Simulation summary

Tb3ReB7 (space group Cmcm) by r2SCAN => electrons per atom (filled shells, Tb 5d) 2.1, band centre from the Fermi level (filled shells, Tb 5d) -3.02 eV, electrons per atom (filled shells, Re 5d) 5.7, band centre from the Fermi level (filled shells, Re 5d) -2.84 eV, electrons per atom (filled shells, B 2p) 2.4, band centre from the Fermi level (filled shells, B 2p) -3.64 eV
PdMnBi2O6 (space group R3) by r²SCAN+U => electrons per atom (filled shells, Bi 6s) 1.8, band centre from the valence band top (filled shells, Bi 6s) -9.34 eV, electrons per atom (filled shells, Bi 6p) 1.3, band centre from the valence band top (filled shells, Bi 6p) -4.39 eV, electrons per atom (filled shells, Mn 3d) 5.1, band centre from the valence band top (filled shells, Mn 3d) -3.04 eV
CsH2I3 (space group P-1) by r²SCAN+rVV10 => electrons per atom (filled shells, Cs 5p) 6.0, band centre from the valence band top (filled shells, Cs 5p) -7.48 eV, electrons per atom (filled shells, H 1s) 0.7, band centre from the valence band top (filled shells, H 1s) -4.63 eV, electrons per atom (filled shells, I 5p) 5.3, band centre from the valence band top (filled shells, I 5p) -1.25 eV
Cu3Li4RbF12 (space group Im-3) by r2SCAN => electrons per atom (filled shells, Rb 4p) 5.9, band centre from the Fermi level (filled shells, Rb 4p) -7.78 eV, electrons per atom (filled shells, Cu 3d) 8.9, band centre from the Fermi level (filled shells, Cu 3d) -2.01 eV, electrons per atom (filled shells, F 2p) 5.7, band centre from the Fermi level (filled shells, F 2p) -3.32 eV
KVO2(IO3)2 (space group P21/c) by r2SCAN => electrons per atom (filled shells, O 2p) 4.9, band centre from the valence band top (filled shells, O 2p) -2.10 eV
PbZr4P6O24 (space group R-3) by r2SCAN => electrons per atom (filled shells, P 3p) 1.0, band centre from the valence band top (filled shells, P 3p) -4.89 eV, electrons per atom (filled shells, O 2p) 5.0, band centre from the valence band top (filled shells, O 2p) -2.56 eV
Pb7In8Sr21 (space group Fm-3m) by r2SCAN => electrons per atom (filled shells, In 5s) 1.4, band centre from the Fermi level (filled shells, In 5s) -4.82 eV, electrons per atom (filled shells, In 5p) 2.9, band centre from the Fermi level (filled shells, In 5p) -1.35 eV, electrons per atom (filled shells, Pb 6s) 1.8, band centre from the Fermi level (filled shells, Pb 6s) -7.71 eV
Ba3PtP (space group P21/c) by r²SCAN+rVV10 => electrons per atom (filled shells, Ba 5p) 6.0, band centre from the Fermi level (filled shells, Ba 5p) -14.03 eV, electrons per atom (filled shells, Pt 5d) 9.5, band centre from the Fermi level (filled shells, Pt 5d) -2.84 eV, electrons per atom (filled shells, P 3p) 4.9, band centre from the Fermi level (filled shells, P 3p) -1.90 eV
PtPd2Cr (space group I-4m2) by r2SCAN => electrons per atom (filled shells, Cr 3d) 4.8, band centre from the Fermi level (filled shells, Cr 3d) -1.93 eV, electrons per atom (filled shells, Pd 4d) 9.3, band centre from the Fermi level (filled shells, Pd 4d) -2.96 eV, electrons per atom (filled shells, Pt 5d) 9.0, band centre from the Fermi level (filled shells, Pt 5d) -3.22 eV
C4H2OS4 (space group P21/c) by r²SCAN+rVV10 => electrons per atom (filled shells, C 2p) 2.6, band centre from the valence band top (filled shells, C 2p) -6.31 eV, electrons per atom (filled shells, H 1s) 0.6, band centre from the valence band top (filled shells, H 1s) -6.91 eV, electrons per atom (filled shells, O 2p) 4.5, band centre from the valence band top (filled shells, O 2p) -4.99 eV
GaNi6Hf2 (space group P-3m1) by r2SCAN => electrons per atom (filled shells, Hf 5d) 3.1, band centre from the Fermi level (filled shells, Hf 5d) -2.90 eV, electrons per atom (filled shells, Ni 3d) 8.8, band centre from the Fermi level (filled shells, Ni 3d) -2.17 eV, electrons per atom (filled shells, Ga 4s) 1.2, band centre from the Fermi level (filled shells, Ga 4s) -7.87 eV
NiLaAs (space group P63/mmc) by r2SCAN => electrons per atom (filled shells, La 5d) 2.1, electrons per atom (filled shells, La 4f) 0.2, band centre from the Fermi level (filled shells, La 4f) -1.85 eV, electrons per atom (filled shells, Ni 3d) 8.9, band centre from the Fermi level (filled shells, Ni 3d) -1.72 eV, electrons per atom (filled shells, As 4s) 1.5
Sc5Al2As (space group I4/mcm) by r2SCAN => electrons per atom (filled shells, Sc 3d) 1.9, band centre from the Fermi level (filled shells, Sc 3d) -1.55 eV, electrons per atom (filled shells, Al 3p) 2.6, band centre from the Fermi level (filled shells, Al 3p) -2.05 eV, electrons per atom (filled shells, As 4s) 1.6, band centre from the Fermi level (filled shells, As 4s) -11.51 eV
Np2PaNa3Se6 (space group C2/m) by r²SCAN+rVV10 => electrons per atom (filled shells, Se 4p) 4.7, band centre from the Fermi level (filled shells, Se 4p) -3.93 eV
Sr2Pd6AuGe (space group C2/m) by r2SCAN => electrons per atom (filled shells, Pd 4d) 9.5, band centre from the Fermi level (filled shells, Pd 4d) -2.60 eV, electrons per atom (filled shells, Au 5d) 9.7, band centre from the Fermi level (filled shells, Au 5d) -4.36 eV, electrons per atom (filled shells, Ge 4s) 1.5, band centre from the Fermi level (filled shells, Ge 4s) -9.22 eV
AgBaS5 (space group C2/c) by r²SCAN+rVV10 => electrons per atom (filled shells, Ag 4d) 9.8, band centre from the Fermi level (filled shells, Ag 4d) -4.08 eV, electrons per atom (filled shells, Ba 5p) 6.0, band centre from the Fermi level (filled shells, Ba 5p) -12.76 eV, electrons per atom (filled shells, S 3p) 4.4, band centre from the Fermi level (filled shells, S 3p) -3.50 eV
Sc4RhAl12 (space group Im-3m) by r2SCAN => electrons per atom (filled shells, Sc 3d) 2.1, band centre from the Fermi level (filled shells, Sc 3d) -1.95 eV, electrons per atom (filled shells, Rh 4d) 8.6, band centre from the Fermi level (filled shells, Rh 4d) -3.42 eV, electrons per atom (filled shells, Al 3p) 2.2, band centre from the Fermi level (filled shells, Al 3p) -3.49 eV
ScYSb2 (space group R-3m) by r²SCAN+rVV10 => electrons per atom (filled shells, Y 4d) 2.0, electrons per atom (filled shells, Sc 3d) 1.8, band centre from the Fermi level (filled shells, Sc 3d) -2.12 eV, electrons per atom (filled shells, Sb 5s) 1.6, band centre from the Fermi level (filled shells, Sb 5s) -9.23 eV, electrons per atom (filled shells, Sb 5p) 4.0
Tl5Y3 (space group Cmcm) by r2SCAN => electrons per atom (filled shells, Y 4d) 2.0, band centre from the Fermi level (filled shells, Y 4d) -2.02 eV, electrons per atom (filled shells, Tl 6s) 1.3, band centre from the Fermi level (filled shells, Tl 6s) -6.72 eV, electrons per atom (filled shells, Tl 6p) 2.0, band centre from the Fermi level (filled shells, Tl 6p) -2.53 eV
AgHfMgSc (space group P4mm) by r2SCAN => electrons per atom (filled shells, Sc 3d) 1.9, band centre from the Fermi level (filled shells, Sc 3d) -0.96 eV, electrons per atom (filled shells, Hf 5d) 3.3, band centre from the Fermi level (filled shells, Hf 5d) -0.99 eV, electrons per atom (filled shells, Ag 4d) 9.8, band centre from the Fermi level (filled shells, Ag 4d) -5.06 eV
AlZn8Ag4 (space group Pmm2) by r2SCAN => electrons per atom (filled shells, Ag 4d) 9.8, band centre from the Fermi level (filled shells, Ag 4d) -5.49 eV, electrons per atom (filled shells, Zn 3d) 10, band centre from the Fermi level (filled shells, Zn 3d) -7.83 eV, electrons per atom (filled shells, Al 3p) 2.8, band centre from the Fermi level (filled shells, Al 3p) -3.51 eV
Rb2In2B2P4O18H2 (space group P-1) by r2SCAN => electrons per atom (filled shells, H 1s) 0.3, band centre from the valence band top (filled shells, H 1s) -6.48 eV, electrons per atom (filled shells, B 2p) 1.1, band centre from the valence band top (filled shells, B 2p) -6.44 eV, electrons per atom (filled shells, P 3p) 1.1, band centre from the valence band top (filled shells, P 3p) -5.02 eV
C4H6ON2S2 (space group P-1) by r²SCAN+rVV10 => electrons per atom (filled shells, N 2p) 3.4, band centre from the valence band top (filled shells, N 2p) -5.84 eV, electrons per atom (filled shells, S 3p) 4.1, band centre from the valence band top (filled shells, S 3p) -2.72 eV
Ga2Fe2Ca3O10 (space group Pc) by r²SCAN+U => electrons per atom (filled shells, Fe 3d) 5.6, band centre from the valence band top (filled shells, Fe 3d) -5.56 eV, electrons per atom (filled shells, Ga 4s) 0.5, band centre from the valence band top (filled shells, Ga 4s) -5.78 eV, electrons per atom (filled shells, Ga 4p) 0.8, band centre from the valence band top (filled shells, Ga 4p) -3.50 eV